Simulation summary

formula  space group  system  method  remark  result
B$_4$N$_2$PAs  P3m1  -  RPA@r2SCAN  -  E$_f$ -0.15 eV per atom
CoAg$_3$Al$_6$  P3m1  -  r²SCAN  -  elastic shear modulus 58.8 GPa; Young's modulus 150 GPa; Poisson coefficient 0.28; density ρ 5.52 g/cm3; K 111 GPa; Ranganathan–Ostoja-Starzewski anisotropy index 0.37
Ta2Ga2Al  C2/c  -  r²SCAN  -  E$_f$ -0.26 eV per atom
WCoB  Pnma  -  r²SCAN  -  bare conduction-electron plasma energy E$_p$ 1.95 eV; minimum Drude plasma frequency over polarization directions 1.65 eV; total solar absorptance of an opaque surface 40 %; T$_{lum}$ (film thickness 10 nm) 15 %; hyperbolic window width 0.00 eV; ⟨ε$_2$^inter⟩ (800–2500 nm) 48
Y$_2$CuZn$_3$Ga$_4$  P$\bar{4}$m2  -  r²SCAN  -  worst-axis ρ$_{0λ}$ 17.1 ×10⁻¹⁶ Ω m²
MgHg2Se3  Imm2  Hg vacancy  r2SCAN+rVV10 with HSE06 band edges  further charges may be stable  (2+/0) thermodynamic transition level above the valence band edge 0.27 eV; (2+/0) thermodynamic transition level below the conduction band edge 0.70 eV; (0/2−) thermodynamic transition level above the valence band edge 0.46 eV; (0/2−) thermodynamic transition level below the conduction band edge 0.51 eV
LiSr$_3$RuO$_6$  R$\bar{3}$c  (11$\bar{2}$0) surface plane, 2 Sr termination above 2 O  r²SCAN  -  change in distance of the outermost Sr atoms from the slab midplane on relaxation -0.20 Å
Ti2VO6  P42/mnm  -  r2SCAN+U  -  V/N 10.2 Å³ per atom
Ba$_2$Au$_7$Al  P$\bar{4}$m2  -  HSE06  -  computed energy band gap 0.00 eV
Ag3IrI2Cl6  C2/m  -  r2SCAN+rVV10  -  absorption cross section per unit volume of a small sphere in water from 400 to 700 nm 8.6 μm²/μm³; absorption cross section per unit volume of a small sphere in water from 700 to 1350 nm 13 μm²/μm³
LaMgRh$_4$  F$\bar{4}$3m  -  r²SCAN  -  reflectivity for light of wavelength 450 nm 58 %; reflectivity for light of wavelength 550 nm 60 %; reflectivity for light of wavelength 633 nm 64 %; reflectivity for light of wavelength 650 nm 63 %
BaPdRuO$_6$  P312  -  r²SCAN  -  5p-projected electron count per Ba site in the occupied bands 5.9; centroid of the occupied Ba 5p PDOS (E$_F$ = 0) -11.19 eV; 4d-projected electron count per Pd site in the occupied bands 7.8; centroid of the occupied Pd 4d PDOS (E$_F$ = 0) -4.41 eV; 4d-projected electron count per Ru site in the occupied bands 5.5; centroid of the occupied Ru 4d PDOS (E$_F$ = 0) -4.82 eV
TaV$_2$SiC$_4$  P3m1  biaxially strained by +1% in the (10$\bar{1}$0) plane  r²SCAN  -  lowest ω$_{opt}$(Γ) (< 0 if imaginary) 78.61 1/cm
P42/mnm MoO2(100) on P42/mnm MgTa2O6(101)  -  -  r2SCAN+rVV10 with HSE06 band edges  this method failed a lab check: a barrier's change between two metals on one substrate  E$_c$ − E$_F$ at the interface 1.67 eV; E$_F$ − E$_v$ at the interface 2.77 eV
Tl3Cu2Cl4F2  I4/mmm  -  r²SCAN  -  E$_f$ -1.17 eV per atom
MgPd$_7$Se$_2$  I4/mmm  -  r²SCAN  -  V/N 16.6 Å³ per atom
BaPdWO$_6$  P312  -  r²SCAN  -  ⟨V$_{Bader}$⟩(Ba) 25.8 Å³; ⟨V$_{Bader}$⟩(Pd) 11.2 Å³; ⟨V$_{Bader}$⟩(W) 8.8 Å³; ⟨V$_{Bader}$⟩(O) 15.1 Å³
Cu$_2$Al  P$\bar{3}$m1  (10$\bar{1}$0) surface plane, thickness t = 10.7 Å  r²SCAN  -  average distance from each atom to its closest neighbor 2.464 Å; slab thickness between the outermost nuclei 9.273 Å; separation of the closest pair of atoms 2.395 Å
La2I5  P21/m  -  r2SCAN+rVV10  -  E$_f$ -1.73 eV per atom
Sr$_2$GaSi$_3$  Pmm2  -  HISS+SOC  -  computed energy band gap 0.00 eV
La$_2$SeF$_2$Cl$_2$  R$\bar{3}$m  -1.2% strain applied along the [1$\bar{1}$00] axis  TASK  -  computed minimum vertical band gap 3.802 eV
Ca$_5$Cu$_2$Ag  I4/mcm  -  r²SCAN  -  reflectivity for light of wavelength 450 nm 63 %; reflectivity for light of wavelength 550 nm 70 %; reflectivity for light of wavelength 633 nm 74 %; reflectivity for light of wavelength 650 nm 74 %
La$_4$FeSb$_2$S$_{10}$  Pbcm  La_Sb–Sb_La double antisite, charge: 0  r²SCAN  -  defect formation energy E$_{form}$ of a closely spaced antisite pair 0.58 eV
La$_3$CuO$_2$S$_3$  Pnma  Mg substitutional on La, Wyckoff position 4c at (0.29, 0.25, 0.39), growth conditions giving the defect its lowest formation energy  r2SCAN with HSE06 band edges  further charges may be stable  formation energy in the 0 charge state with the Fermi level at the valence band maximum 1.56 eV; formation energy in the -1 charge state with the Fermi level at the valence band maximum 1.68 eV
GaAs  -  In substitutional on Ga paired with a Si substitutional on Ga  HSE06  -  spin magnetic moment in the +1 charge state 0 Bohr magnetons
pyrochlore Ca$_2$Ru$_2$O$_7$  -  -  r²SCAN  -  density ρ 4.94 g/cm3; formation energy with respect to competing phases 9 meV/atom; atomisation energy per atom 5.31 eV per atom
3C-SiC  -  +1.5% shear, axes [110] and [001]  GFN1-xTB (tight binding)  -  E$_{strain}$ 1.398 meV/atom; shear stress τ 2.657 GPa
AuO  C2/c  -  r2SCAN with spin–orbit coupling  The undoped crystal's own electrons and holes change the coefficient by 10 μV/K or more up to 10²⁰ per cm³ at 300 K, up to 10²¹ at 600 K and up to 10²¹ at 900 K, and the second set's often at heavier doping and lower temperature too. Those values, of which some even have their sign reversed, hang on the overlap, and on giving electrons and holes the same relaxation time. r2SCAN can close a real gap. HSE06 gives these bands a gap of 0.08 eV  intrinsic thermopower at 300 K with a scattering rate proportional to the density of states 22 μV/K; intrinsic thermopower at 600 K with a scattering rate proportional to the density of states 12 μV/K; intrinsic thermopower at 900 K with a scattering rate proportional to the density of states 18 μV/K
In0.625Mn0.375N  P63mc  random alloy  r²SCAN  -  E$_f$ -0.12 eV per atom
SrMnRhGe$_2$  I$\bar{4}$m2  -  r²SCAN  -  net magnetization 0.00 μB per atom
(H3O)2SnCl6·8H2O  P21/c  -  r2SCAN+rVV10  -  density ρ 1.99 g/cm3; formation energy with respect to competing phases -6 meV/atom; atomisation energy per atom 3.43 eV per atom
CaSc$_2$O$_4$  Cmcm  Zr substitutional on Sc, at the chemical potential limit most favorable to the defect  r2SCAN with HSE06 band edges  further charges may be stable  formation energy in the +1 charge state with the Fermi level at the valence band maximum -3.84 eV